Simulation summary

We ran DFT (r2SCAN) on monoclinic Ba$_2$CaP$_2$O$_8$ in C2/m, no. 12 and found that its band gap pressure coefficient is 40.4 meV/GPa, its calculated band gap volume deformation potential is -2.36 eV, its calculated slope of the minimum direct gap vs. ln(V/V$_0$) is -2.12 eV and its K is 58.5 GPa.